crystal & space group & case & theory & remark & result \\
\hline
SrPdPt$_{2}$O$_{6}$ & Cmmm & - & DFT (r2SCAN) & - & lattice vibrational entropy at 50 K 12 J/(mol K); lattice vibrational entropy at 100 K 47 J/(mol K); lattice vibrational entropy at 200 K 121 J/(mol K); lattice vibrational entropy at 298 K 188 J/(mol K); lattice vibrational entropy at 600 K 336 J/(mol K); lattice vibrational entropy at 1000 K 457 J/(mol K) \\
Fe5Co2 & I4/mmm & - & DFT (r2SCAN) & - & energy above hull (E$_{hull}$) 0.0 meV/atom; atomisation energy per atom 4.83 eV per atom; Fermi-level density of states 0.35 per eV per atom; band value of the electronic specific heat coefficient 5.67 mJ/(mol K²); density 8.20 g/cm³ \\
ordered Hf$_{0.5}$Zr$_{2.5}$Ru$_{2}$ & P4/mmm & - & DFT (r2SCAN) & - & energy above hull (E$_{hull}$) 46 meV/atom; atomisation energy per atom 6.56 eV per atom; Fermi-level density of states 0.44 per eV per atom; band value of the electronic specific heat coefficient 5.20 mJ/(mol K²); density 9.41 g/cm³; heat of formation with spin-orbit effects included -0.560 eV per atom \\
CaRh$_{6}$In$_{5}$ & Cmmm & - & DFT (r2SCAN) & - & energy above hull (E$_{hull}$) 0.0 meV/atom; atomisation energy per atom 4.44 eV per atom; Fermi-level density of states 0.22 per eV per atom; band value of the electronic specific heat coefficient 6.1 mJ/(mol K²); density 10.14 g/cm³ \\
non-crystalline (SiO$_{2}$)$_{0.9}$(BaO)$_{0.1}$ & - & - & r2SCAN+rVV10 & a learned potential made the glass & vibrational entropy S$_{vib}$ at 300 K 1.88 k_B per atom; zero-point energy (ZPE) 100 meV/atom \\
potassium yttrium diphosphate (KYP2O7) & P2$_{1}$/c & - & DFT (r2SCAN) & - & heat capacity at constant volume (50 K) 45 J/(mol K); heat capacity at constant volume (100 K) 92 J/(mol K); heat capacity at constant volume (200 K) 150 J/(mol K); heat capacity at constant volume (298 K) 185 J/(mol K); heat capacity at constant volume (600 K) 239 J/(mol K); heat capacity at constant volume (1000 K) 260 J/(mol K) \\
AlB2-type vanadium diboride(10-11) (VB2) & - & 11.7 Å thick & PBEsol+DMFT & - & Sommerfeld constant 2.400 mJ/(mol K²) \\
NiIrGa$_{2}$ & P4/mmm & - & DFT (r2SCAN) & - & energy above hull (E$_{hull}$) 55 meV/atom; atomisation energy per atom 4.75 eV per atom; Fermi-level density of states 0.33 per eV per atom; band value of the electronic specific heat coefficient 3.12 mJ/(mol K²); density 12.54 g/cm³; heat of formation with spin-orbit effects included -0.368 eV per atom \\